{"compound": "La2Al3Ge", "space_group": "Pmm2", "method": "DFT (r2SCAN)", "density [g/cm3]": 4.845, "average nearest-neighbour interatomic distance [Å]": 2.788, "length of lattice vector a [Å]": 4.374, "cell length b [Å]": 4.466, "lattice parameter c [Å]": 7.569, "⟨dNN⟩ (Ge site, 3-fold coordination) [Å]": 2.521}